DFT results

r²SCAN+D3(BJ) run on In3GaTe2Se2 (Pm, monoclinic) finished: average distance d_avg from Se to the 3 nearest atoms = 2.622 Å, average distance d_avg from Te to the 3 nearest atoms = 2.787 Å